{"compound": "Ti2MnPt", "space_group": "P4/mmm, tetragonal", "method": "r2SCAN", "electron phonon coupling lambda": 0.51, "three lowest branches share of lambda [%]": 60, "superconducting temperature [K]": 1.1, "superconducting temperature anisotropic [K]": 1.3, "superconducting temperature by McMillan's formula [K]": 1.3, "superconducting temperature by Allen and Dynes formula [K]": 1.3}
{"compound": "MgPd5Zn2", "space_group": "I4/mmm, tetragonal", "method": "r2SCAN", "electron phonon coupling lambda": 0.10, "three lowest branches share of lambda [%]": 35, "superconducting temperature [K]": 0.00, "superconducting temperature anisotropic [K]": 0.00, "Sommerfeld coefficient with phonon enhancement [mJ/(K² mol of formula units)]": 3.6, "states of both spins at Fermi level [per eV per atom]": 0.17}
{"compound": "Hf3Te2", "space_group": "I4/mmm", "method": "r2SCAN", "electron phonon coupling lambda": 0.37, "three lowest branches share of lambda [%]": 60, "superconducting temperature [K]": 0.00, "superconducting temperature anisotropic [K]": 0.33, "Sommerfeld coefficient with phonon enhancement [mJ/(K² mol of formula units)]": 5.8, "states of both spins at Fermi level [per eV per atom]": 0.36}
{"compound": "TbCu4Al8", "space_group": "I4/mmm, tetragonal", "method": "r2SCAN", "electron phonon coupling lambda": 0.25, "three lowest branches share of lambda [%]": 20, "superconducting temperature without 4f moments [K]": 0.00, "superconducting temperature anisotropic without 4f moments [K]": 0.00, "Sommerfeld coefficient with phonon enhancement [mJ/(K² mol of formula units)]": 9.3, "states of both spins at Fermi level [per eV per atom]": 0.24}